DFT results

Crystal & Space group & System & Functional & Remark & Result & expt. \\
\hline
MgHgTe2 & R3m & (01-18) surface, ending in HgTe (out of MgHgTe2) over MgHgTe2, from the bulk band edges & r2SCAN+rVV10 & - & surface electron affinity 4.96 eV & - \\
triclinic C10H12FeN6O2PdS4 (110) surface & P-1 & outermost layer H, subsurface a half-occupied layer of H, C, H, HO, S and C, from the bulk band edges & r2SCAN+rVV10 & - & surface electron affinity 4.11 eV & - \\
monoclinic Ba2Ti6O13 (100) surface & C2/m & outermost layer O, subsurface Ba, from the bulk band edges & r2SCAN+U & - & surface electron affinity 3.11 eV & - \\
NiIn(BO3)2 & P-1 & (011) surface, ending in O over O and NiInB2O2, from the bulk band edges & r2SCAN+U & - & surface electron affinity 7.08 eV & - \\
trigonal silicon carbide (SiC) & P3m1 & (11-20) facet, outermost layer SiC, subsurface SiC, from the bulk band edges & r2SCAN & - & surface electron affinity 3.97 eV & SiC (6H, P63mc): surface electron affinity = 3.3 eV \\
Tm2O3 & Ia-3 & (110) surface, ending in TmO2 over O, 2 Tm, O, TmO2, Tm, 3 O, 2 Tm, 3 O, Tm, TmO2, O, 2 Tm, O, TmO2, Tm and 3 O, from the bulk band edges & HSE06 & 4f levels left out & surface electron affinity 0.50 eV & - \\
CuAsO2 & - & neutral O monovacancy in a sheet, cell size N_atoms = 32 & HSE06 & doubtful & electron affinity 2.14 eV & - \\
orthorhombic CaScO(BO3) & Pnma & (210) facet, outermost layer 3 O, subsurface OB, from the bulk band edges & HSE06 & - & surface electron affinity 0.66 eV & - \\
trigonal TiP2O6F2 & P-3m1 & two-dimensional structure, 3L & r2SCAN & - & surface electron affinity 5.30 eV & - \\
rhombohedral ZnInAsSe (11-20) surface & R3m & film thickness 16.7 Å & PBEsol & - & surface electron affinity 4.33 eV & - \\
Ba2SrO3 & P-3m1 & (10-11) surface, ending in half a plane of O over Ba, O and Sr, from the bulk band edges & r2SCAN & - & surface electron affinity 0.83 eV & - \\
CaFeGaO4 & Cmcm & (010) surface, ending in half a plane of O over FeGa, from the bulk band edges & r2SCAN+U & - & surface electron affinity 4.98 eV & - \\
Ba(NO3)Cl & Pnma & (100) surface, ending in O over half a plane of N, 2 O, Cl and Ba, from the bulk band edges & r2SCAN & - & surface electron affinity 4.68 eV & - \\
monoclinic bismuth selenite (Bi2(SeO3)3) & P2_1/c & (10-1) facet, outermost layer O, subsurface O and 2 Se, from the bulk band edges & r2SCAN & - & surface electron affinity 2.77 eV & - \\
trigonal calcium hexafluoroplatinate (CaPtF6) & P-31c & (11-20) facet, outermost layer F, subsurface 2 F, from the bulk band edges & HSE06 & - & surface electron affinity 4.51 eV & - \\
monoclinic Ca2AlMoO6 (001) surface & P2_1/c & outermost layer a half-occupied layer of Ca2O2, subsurface 2 O, from the bulk band edges & r2SCAN+U & - & surface electron affinity 1.98 eV & - \\
trigonal AgScSe2 (10-10) surface & P-3m1 & outermost layer Se, subsurface AgSc, from the bulk band edges & r2SCAN & - & surface electron affinity 4.62 eV & - \\
hexagonal calcium zinc oxysulfide (CaZnOS) & P6_3mc & (10-10) facet, outermost layer a half-occupied layer of Zn2O2, subsurface CaS, from the bulk band edges & HSE06 & - & surface electron affinity 1.91 eV & - \\
SrCaMgSbP & Cmc21 & (130) surface, ending in Ca over Mg, from the bulk band edges & HSE06 & - & surface electron affinity 2.02 eV & - \\
Mg2CdZnS4 & I-42m & (101) surface, ending in half a plane of Mg over S, from the bulk band edges & HSE06 & - & surface electron affinity 3.18 eV & - \\
orthorhombic Ba5P4 (001) surface & Cmce & outermost layer 2 Ba, subsurface P, from the bulk band edges & r2SCAN+rVV10 & - & surface electron affinity 0.88 eV & - \\
orthorhombic CuCrSnS4 (001) surface & Imma & outermost layer 2 S, subsurface 2 Sn, from the bulk band edges & r2SCAN & - & surface electron affinity 4.81 eV & - \\
ThNiSn & F-43m & (100) surface, ending in ThSn over Ni, from the bulk band edges & HSE06 & - & surface electron affinity 3.46 eV & - \\
YHBrI & - & neutral Y vacancy in a sheet, 36-atom cell & vdW-DF2 & doubtful & electron affinity 5.68 eV & - \\
CoF2 & Fm-3m & (331) surface, ending in half a plane of F over half a plane of Co, half a plane of F and F, from the bulk band edges & r2SCAN+U & - & surface electron affinity 2.61 eV & - \\
Cd3S2Te & Imm2 & (010) surface, 19.3 Å film & r2SCAN & - & surface electron affinity 4.29 eV & - \\
monoclinic MgNb3O8 (40-1) surface & Cm & outermost layer 1.5 O (out of 2 O), subsurface Nb, from the bulk band edges & r2SCAN & - & surface electron affinity 3.77 eV & - \\
monoclinic Na2CoGeO4 (011) surface & Pc & outermost layer a half-occupied layer of Na, subsurface Na and O, from the bulk band edges & r2SCAN+U & - & surface electron affinity 1.76 eV & - \\
Ag2TlAsS4 & I222 & (010) surface, 16.9 Å film & HISS & doubtful: the cells may differ in a second way, such as a distortion that only some of them made, so their differences needn't come from the stated change & surface electron affinity 3.93 eV & - \\
monoclinic GdY15O24 (001) surface & C2 & outermost layer YO2, subsurface O, 2 Y, O, YO2, YO3 and 2 Y, from the bulk band edges & HSE06 & - & surface electron affinity 0.35 eV & - \\
La4N2S3 & Pnnm & (100) surface, ending in half a plane of S over N, from the bulk band edges & r2SCAN & - & surface electron affinity 3.26 eV & - \\
orthorhombic K2PtTe2 (011) surface & Immm & outermost layer K, subsurface Te, from the bulk band edges & HSE06 & - & surface electron affinity 2.36 eV & - \\